DFT results

| crystal | space group | functional | ΔEf [eV/atom] | measured |
|---|---|---|---|---|
| Ca6PdIn5 | Immm, #71 | r2SCAN | -0.57 | - |
| Co2PdNi9 | P4/mmm, #123 | PBEsol | 0.01 | - |
| Ag2CoF6 | P42/mnm, #136 | r²SCAN+U | -1.66 | - |
| (H6IO6)(HSO4) | P-1, #2 | r²SCAN+rVV10 | -0.92 | - |
| CaHOAt | C2/m, #12 | HSE06 | -2.00 | - |
| ZrIr3 | P63/mmc, #194 | r2SCAN | -0.74 | - |
| alpha-stannous fluoride | - | r2SCAN | -2.40 | formation enthalpy = -648.5 kJ/mol (298.15 K) |
| Ta2W3 | P4/mmm, #123 | r2SCAN | -0.10 | - |
| BeCd3HgTe5 | P1 | HSE06 | -0.50 | - |
| Mg2ZrPd3 | P-3m1, #164 | r2SCAN | -0.70 | - |
| SrMg2P2 | I4/mmm, #139 | PBEsol | -0.85 | - |
| LuScIn4S8 | C2/m, #12 | HSE06 | -1.11 | - |